Simulation summary

[r2SCAN+U+rVV10] Cr2I6V in C2/m: magnitude of the V quadrupole coupling constant = 3.33 MHz, highest pure quadrupole resonance frequency of vanadium = 0.713 MHz
[r²SCAN] Ga2NiTi2 in P4/mbm: magnitude of the Ni quadrupole coupling constant = 12.1 MHz, highest pure quadrupole resonance frequency of nickel = 6.06 MHz, principal component of the electric field gradient at the gallium site = 3.97 ×10²¹ V/m², asymmetry parameter η of the Ga EFG tensor = 0.85, magnitude of the Ga quadrupole coupling constant = 16.4 MHz, highest pure quadrupole resonance frequency of gallium = 9.14 MHz
[r2SCAN+rVV10] ordered Cs0.5K1.5CuP in Pm: magnitude of the Cu quadrupole coupling constant = 55.9 MHz, highest pure quadrupole resonance frequency of copper = 28.0 MHz
[r²SCAN] CoNiPd4 in Cmmm: magnitude of the Ni quadrupole coupling constant = 13.9 MHz, highest pure quadrupole resonance frequency of nickel = 7.67 MHz
[r2SCAN+U] O12P3Ti2V in R-3c: magnitude of the V quadrupole coupling constant = 1.14 MHz, highest pure quadrupole resonance frequency of vanadium = 0.244 MHz, principal component of the electric field gradient at the phosphorus site = 1.04 ×10²¹ V/m², asymmetry parameter η of the P EFG tensor = 0.53
[r²SCAN] Mg4ZnGa2 in Cmcm: magnitude of the Ga quadrupole coupling constant = 3.44 MHz, highest pure quadrupole resonance frequency of gallium = 1.73 MHz
[r²SCAN] BaMg2N2 in P-3m1: magnitude of the Mg quadrupole coupling constant = 3.21 MHz, highest pure quadrupole resonance frequency of magnesium = 0.964 MHz, principal component of the electric field gradient at the nitrogen site = -0.23 ×10²¹ V/m², asymmetry parameter η of the N EFG tensor = 0.00, magnitude of the N quadrupole coupling constant = 0.111 MHz, highest pure quadrupole resonance frequency of nitrogen = 0.084 MHz
[r²SCAN] AlGa2Nb5 in I4/mcm: magnitude of the Al quadrupole coupling constant = 0.959 MHz, highest pure quadrupole resonance frequency of aluminum = 0.288 MHz
[r2SCAN+rVV10] CsCuS4 in P2_12_12_1: magnitude of the Cu quadrupole coupling constant = 14.6 MHz, highest pure quadrupole resonance frequency of copper = 7.65 MHz
[r²SCAN] EuMgAg5 in I-4m2: magnitude of the Mg quadrupole coupling constant = 1.74 MHz, highest pure quadrupole resonance frequency of magnesium = 0.523 MHz
[r²SCAN] Sc2VPt9 in P4/mmm: magnitude of the V quadrupole coupling constant = 3.93 MHz, highest pure quadrupole resonance frequency of vanadium = 0.842 MHz
[r2SCAN+rVV10] AtBa2Bi in R-3m: magnitude of the Bi quadrupole coupling constant = 113 MHz, highest pure quadrupole resonance frequency of bismuth = 18.8 MHz, principal component of the electric field gradient at the astatine site = -8.61 ×10²¹ V/m², asymmetry parameter η of the At EFG tensor = 0.00